{"formula": "β-Ga₂O₃", "case": "F–Sn defect pair (FO–SnGa)", "xc": "HSE06", "binding energy (positive if they attract) (F_O(+1) + Sn_Ga(+1) → F_O–Sn_Ga(+2)) [eV]": -0.77, "binding energy (positive if they attract) (F_O(+1) + Sn_Ga(+1) + 2 e⁻ → F_O–Sn_Ga(0)) [eV]": 0.01}
{"formula": "CsTbP₄O₁₂", "sg": "P2₁, No. 4", "xc": "r2SCAN", "field gradient Vzz (Cs) [×10²¹ V/m²]": -5.57, "field gradient's asymmetry (Cs)": 0.76, "quadrupole coupling size (Cs) [MHz]": 0.462, "highest NQR line (Cs) [MHz]": 0.093}
{"formula": "half-Heusler VCoSb", "xc": "r2SCAN+DMFT at 600 K with a fixed double counting", "resistivity's change with a tenth of the assumed scattering rate [%]": 32, "paramagnet's power factor at 600 K by DMFT [μW/(cm K²)]": 11.3, "paramagnet's electronic thermal conductivity at 600 K by DMFT [W/(m K)]": 4.8}
{"formula": "Pm-3m SmRh(110) on P21/c As2S3(010)", "xc": "r2SCAN+rVV10", "shortest distance across [Å]": 2.29, "interface dipole [eV]": -1.40}